[HSE06] Sb3Se4 (P63/m, hexagonal): volume of the unit cell (14 atoms) = 391.4 Å³
[PBEsol] LiGaSe2 (Ima2): volume of the unit cell (Z = 8) = 735.0 Å³
[r2SCAN] Mg2Sb3AsO12 (Cmm2, orthorhombic): volume of the unit cell (Z = 2) = 386.8 Å³, volume per atom = 10.74 Å³
[PET-MAD-S 1.6 (machine-learned potential)] LuSeF (P63/mmc, hexagonal): volume of the unit cell = 104.9 Å³, number of atoms in the cell = 6
[PBEsol] Ca2AuZn3 (Cm, monoclinic): volume of the unit cell = 244.4 Å³, number of atoms in the cell = 12, volume per atom = 20.36 Å³
[vdW-DF3-opt2] RhNiCuGa (F-43m, cubic): volume of the unit cell (Z = 4) = 198.3 Å³, volume per atom = 12.39 Å³
[PBE+D3] TmFeO3 (Pnma, orthorhombic): volume of the unit cell = 218.6 Å³, number of formula units Z = 4
[PET-MAD-S 1.6 (machine-learned potential)] In2GeS (R-3m, rhombohedral): volume of the unit cell (hexagonal axes, Z = 3) = 269.8 Å³
[r2SCAN] rock salt TmN: volume of the unit cell = 109.4 Å³, number of formula units Z = 4
[r2SCAN] BaMg3GeN4 (P-1, triclinic): volume of the unit cell = 489.6 Å³, number of atoms in the cell = 36
[SevenNet-l3i5 (machine-learned potential)] Ta4AuIn3 (P4/mmm): volume of the unit cell = 150.3 Å³, number of atoms in the cell = 8
[PBE] KNi2Se2 (I4/mmm): volume of the unit cell = 206.1 Å³, number of atoms in the cell = 10
[SevenNet-l3i5 (machine-learned potential)] AuGaSe2 (P3m1): volume of the unit cell (Z = 1) = 106.7 Å³
[r2SCAN] MnCo4GaAl4 (R-3m, rhombohedral): volume of the unit cell (hexagonal axes, 30 atoms) = 358.5 Å³
[r2SCAN] chalcopyrite ZnSiAs2 (I-42d, tetragonal): volume of the unit cell (Z = 4) = 343.4 Å³, volume per atom = 21.46 Å³
[MEAM (force field)] Mn2Fe5Ni (Amm2, orthorhombic): volume of the unit cell = 188.8 Å³, number of formula units Z = 2, volume per atom = 11.80 Å³